According to HSE06 with spin–orbit coupling, holes in Ba4PtTi2O10 [Cmce] (remark: The holes are so heavy that they may hop rather than move in bands, which the calculation assumes) has a highest power factor over relaxation time (300 K) of 2.3 ×10¹⁰ W/(m K² s), a highest power factor over relaxation time (600 K) of 1.7 ×10¹⁰ W/(m K² s) and a highest power factor over relaxation time (900 K) of 1.4 ×10¹⁰ W/(m K² s).
At the diffusion Monte Carlo on cohesion (with LDA's fixed nodes, against r2SCAN) level, AlSI [P2_1/m] shows a correction by diffusion Monte Carlo to the cohesive energy of 0.06 eV per atom.